Computed values

Compound & Symmetry & Theory & ε$_{elec}$ from r2SCAN \\
\hline
La4Ga6O15 & Ima2 & DFT-r2SCAN & 3.85 \\
MgSiF6 & P312 & DFT-r2SCAN & 1.98 \\